DFT results

We ran r²SCAN on Au4Mg2Sr3 (C2/m) and found that its elastic constant C46 is -0.5 GPa. When bcc W(110) on top of orthorhombic GeS(100), fit 2 is calculated with r²SCAN+rVV10 (remark: this method failed a lab check: work of separation), the work of separation per unit area is 1.96 J/m². When a-Si0.63Ge0.25Zr0.12O2 is calculated with r²SCAN+rVV10 (remark: a learned potential made the glass; the cells have voids; this method failed its lab check; its conductivities tend to be low), the Allen-Feldman thermal conductivity at 300 K is 0.691 W/mK and the thermal diffusivity κ/(ρc) at 300 K is 0.394 mm²/s. We ran r²SCAN+rVV10 on SrTe2Tl2 (R-3m) and found that its mean Bader charge on thallium atoms is 0.37 e, its mean Bader charge on strontium atoms is 1.47 e and its mean Bader charge on tellurium atoms is -1.11 e. When monoclinic HfZrO4(001) [ferroelectric hafnia (100)] on top of hexagonal ZnO(10-10), fit 2 is calculated with r²SCAN+rVV10, the work of separation per unit area is 1.83 J/m², the shortest interatomic distance across the interface is 1.96 Å and the potential step due to the interface dipole is 0.471 eV. When C10H10CdCl2N2S2 (C2/c) is calculated with r²SCAN+rVV10, the CBM effective mass is 4.10 m_0. When CNb2P MAX phase is calculated with r²SCAN, the resistivity at 300 K with current parallel to a is 19 micro-ohm cm and the resistivity parallel to c at 300 K is 16 micro-ohm cm. When NiRuSc (Imma) is calculated with r²SCAN, the scandium electric field gradient (V_zz) is -1.07 ×10²¹ V/m², the quadrupole asymmetry parameter for scandium is 0.05, the Sc NQCC (absolute value) is 5.71 MHz, the highest pure quadrupole resonance frequency of scandium is 1.22 MHz, the nickel electric field gradient (V_zz) is -2.71 ×10²¹ V/m² and the quadrupole asymmetry parameter for nickel is 0.04. When NiTi5Zn4 (P4/mmm) is calculated with r²SCAN, the incompressibility is 120 GPa. When K6Li5TlBa5Zn6GeF36 (Cm) is calculated with r²SCAN, the heat of formation is -3.16 eV/atom. We ran HSE06 + spin-orbit coupling on conduction electrons in AgGaSSe (I2_12_12_1) and found that its Seebeck coefficient S at T = 300 K and doping concentration 1e+18 cm⁻³ is -260 μV K⁻¹, its Seebeck coefficient S at T = 300 K and doping concentration 1e+19 cm⁻³ is -98 μV K⁻¹ and its Seebeck coefficient S at T = 300 K and doping concentration 1e+20 cm⁻³ is -26 μV K⁻¹. When BaP2Pd5 (Immm) is calculated with r²SCAN, the mean Bader charge on barium atoms is 1.32 e, the mean Bader charge on palladium atoms is -0.17 e and the mean Bader charge on phosphorus atoms is -0.23 e.